{"formula": "tetragonal Ce5Si4", "sg": "No. 92", "xc": "r²SCAN", "Js [T]": 0.37, "spin polarization of the density of states at the Fermi level [%]": 63}